Simulation summary

With r2SCAN+U, we obtain for Ruddlesden-Popper Sr3Mn2O7 an electron density of states mass of 1.6 m_e, an effective density of conduction states at 300 K of 5.1e+19 per cm³, a distance to the next conduction band of its spin of 0.00 eV, a hole mass of 2.7 m_e, a hole density of states mass of 4.7 m_e and an effective density of valence states at 300 K of 2.5e+20 per cm³.